Task: estimate the r2SCAN result for Sm$_2$Mn$_3$Sb$_4$S$_{12}$ [P$\bar{1}$].
Answer: mean Bader charge (Sm) 1.95 e, mean Bader charge (Mn) 1.27 e, mean Bader charge (Sb) 1.29 e and mean Bader charge (S) -1.07 e

Q: What does r2SCAN+U give for FrWF$_6$ [C2/c]?
A: The mean Bader charge (Fr) is 0.98 e, the mean Bader charge (W) is 3.18 e and the mean Bader charge (F) is -0.69 e.

Task: estimate the r2SCAN result for AgAu$_6$Zn$_2$ [C2/m].
Answer: mean Bader charge (Ag) 0.17 e, mean Bader charge (Au) -0.25 e and mean Bader charge (Zn) 0.67 e

Task: estimate the r2SCAN result for Ba$_6$Ag$_5$Bi [Immm].
Answer: mean Bader charge (Ba) 1.17 e, mean Bader charge (Ag) -1.09 e and mean Bader charge (Bi) -1.58 e

Q: What does r2SCAN+rVV10 give for Tl$_2$GeSe$_3$ [P$\bar{1}$]?
A: The mean Bader charge (Tl) is 0.57 e, the mean Bader charge (Ge) is 1.00 e and the mean Bader charge (Se) is -0.72 e.

Task: estimate the r2SCAN result for C36 TiCr$_2$.
Answer: mean Bader charge (Ti) 1.28 e and mean Bader charge (Cr) -0.64 e

Q: What does r2SCAN give for Nb$_2$Rh$_9$Zn [P4/mmm]?
A: The mean Bader charge (Nb) is 1.52 e, the mean Bader charge (Rh) is -0.39 e and the mean Bader charge (Zn) is 0.49 e.

Task: estimate the r2SCAN result for Ba$_2$RhIrSn$_4$ [Amm2].
Answer: mean Bader charge (Ba) 1.24 e, mean Bader charge (Rh) -1.04 e, mean Bader charge (Ir) -1.40 e and mean Bader charge (Sn) -0.01 e

Task: estimate the r2SCAN result for Ti$_3$Au$_2$Al [P4/mmm].
Answer: mean Bader charge (Ti) 1.15 e, mean Bader charge (Au) -1.30 e and mean Bader charge (Al) -0.84 e

Q: What does r2SCAN give for BaSrB$_2$O$_5$ [P2$_1$/c]?
A: The mean Bader charge (Ba) is 1.65 e, the mean Bader charge (Sr) is 1.65 e, the mean Bader charge (B) is 2.40 e and the mean Bader charge (O) is -1.62 e.

Task: estimate the r2SCAN result for ZrMoFe$_4$ [F$\bar{4}$3m].
Answer: mean Bader charge (Zr) 1.50 e, mean Bader charge (Mo) -0.06 e and mean Bader charge (Fe) -0.36 e

Q: What does r2SCAN+rVV10 give for C6H2Ag2N2O4 [P43]?
A: The mean Bader charge (Ag) is 0.69 e, the mean Bader charge (C) is 0.97 e, the mean Bader charge (O) is -1.23 e, the mean Bader charge (N) is -1.28 e and the mean Bader charge (H) is 0.15 e.